When W2MoSe6 (tungsten molybdenum selenide) [P3m1] is calculated with r2SCAN+rVV10, the density is 8.13 g/cm³.
When PdB (palladium boride) [Cmcm] is calculated with r²SCAN, the density is 9.32 g/cm³, the energy above competing phases is 190 meV/atom, the cohesive energy is 5.15 eV/atom and the states at Fermi level is 0.36 per eV per atom.
When Cd4BeS5 (cadmium beryllium sulfide) [I-4] is calculated with r²SCAN, the density is 4.54 g/cm³, the energy above competing phases is 25 meV/atom and the cohesive energy is 3.15 eV/atom.
We ran r2SCAN+rVV10 on Mg6Bi3Sb (magnesium bismuth antimonide) [Cmc21] and found that its density is 5.06 g/cm³.
When Ti2C [P-3m1] is calculated with r²SCAN, the density is 4.481 g/cm³, the mean distance to the nearest neighbour is 2.117 Å, the lattice constant a is 3.063 Å, the lattice constant c is 4.915 Å and the mean distance from the Ti site to its 3 nearest neighbours is 2.117 Å.
We ran r2SCAN+rVV10 on Os2HfSn [Fm-3m] and found that its density is 16.99 g/cm³, its energy above competing phases is 40 meV/atom and its cohesive energy is 7.18 eV/atom.
When Cr2Ta2O11 (chromium tantalum oxide) [P21/m] is calculated with r2SCAN+U, the density is 4.79 g/cm³ and the energy above competing phases is -13 meV/atom.
When ScNb2Mg intermetallic [P4/mmm] is calculated with r²SCAN, the density is 5.421 g/cm³, the mean distance to the nearest neighbour is 2.924 Å, the lattice constant a is 4.136 Å, the lattice constant c is 4.568 Å and the mean distance from the Mg site to its 12 nearest neighbours is 3.029 Å.